DFT results

tetragonal intermetallic CoPd2AuIn2 (space group P-4m2) | LDA (remark: another spin order may be lower) | total magnetic moment per formula unit 1.21 Bohr magnetons